{"compound": "Cs₂HfO₃", "space_group": "Cmcm, orthorhombic", "method": "r²SCAN+rVV10", "remark": "without LO-TO splitting", "highest-frequency Γ mode without LO–TO splitting [cm^-1]": 861}
{"compound": "Sn₃Si₅", "space_group": "P4̄m2, tetragonal", "method": "DFT (PBEsol)", "remark": "without LO-TO splitting", "highest-frequency Γ mode without LO–TO splitting [cm^-1]": 424}
{"compound": "rubidium cadmium fluoride", "space_group": "Pm3̄m, cubic", "system": "on the lattice of RbZnF3", "method": "DFT (PBEsol)", "remark": "without LO-TO splitting", "highest-frequency Γ mode without LO–TO splitting [cm^-1]": 662}
{"compound": "titanium dibromide", "space_group": "Fm3̄m, cubic", "method": "CHGNet 0.3.0 (machine-learned potential)", "remark": "without LO-TO splitting", "highest-frequency Γ mode without LO–TO splitting [cm^-1]": 150}